DFT results

Task: estimate the r2SCAN+D4 result for NbOBr2 in C2.
Answer: conventional cell volume (16 atoms) 373.0 Å³